Computed values

Task: estimate the r2SCAN result for CoGa$_{2}$La$_{5}$ [#55].
Answer: conventional cell volume 463.0 Å³ and number of atoms in the cell 16

Task: estimate the PBE result for LaScAl2O6 [Imm2].
Answer: unit cell volume (Z = 2) 210.6 Å³ and volume per atom 10.53 Å³